Q: What does hybrid DFT (HSE06) give for RbPaOCl4 in C2/m, #12?
A: The calculated direct gap Eg^dir is 4.60 eV, the bandgap calculated with spin–orbit coupling (SOC) is 4.20 eV and the calculated SOC-corrected minimum direct gap is 4.42 eV.

Q: What does hybrid DFT (HSE06) give for K3Dy3PaS8 in R-3m, #166 (remark: 4f levels left out)?
A: The calculated direct gap Eg^dir is 1.84 eV.

Task: estimate the hybrid DFT (HSE06) result for Na9Tl3Bi4 in Pm-3m.
Answer: calculated direct gap Eg^dir 0.42 eV

Q: What does hybrid DFT (HSE06) give for SnSbSe in R-3m?
A: The calculated direct gap Eg^dir is 0.22 eV, the bandgap calculated with spin–orbit coupling (SOC) is 0.10 eV and the calculated SOC-corrected minimum direct gap is 0.10 eV.

Task: estimate the r²SCAN+rVV10 result for AlSiNSeF2 in P2_1/c, #14.
Answer: calculated direct gap Eg^dir 2.47 eV

Q: What does hybrid DFT (HSE06) give for Bi2CoTiO6 in R3, #146?
A: The calculated direct gap Eg^dir is 3.65 eV and the bandgap calculated with spin–orbit coupling (SOC) is 3.15 eV.

Q: What does hybrid DFT (HSE06) give for Ag2MgI4 in I-42m, #121?
A: The calculated direct gap Eg^dir is 3.44 eV.

Q: What does hybrid DFT (HSE06) give for NaTl3Pa2Te6 in C2/m?
A: The calculated direct gap Eg^dir is 1.43 eV.